Simulation summary

LaAu4Al3 (P4/mmm) was studied in DFT-PBEsol, where its unit-cell volume (8 atoms) equals 157.0 Å³.

Within DFT (LDA), AlB2-type tantalum diboride is found to have a unit-cell volume (3 atoms) of 26.74 Å³.